At the r2SCAN+D3(BJ)-ATM level, AgBiSb2Te4 in I4/mmm (remark: doubtful: the cell and its end members may not have kept one structure) shows an energy of mixing from AgSb3Te4 and AgBi3Te4 in the I4/mmm structure of -0.905 meV/atom.